First-principles data

## rutile VO2 [P42/mnm]
SevenNet-0 (machine-learned potential) results
cell volume: 62.26 Å³
number of atoms in the cell: 6
volume per atom: 10.38 Å³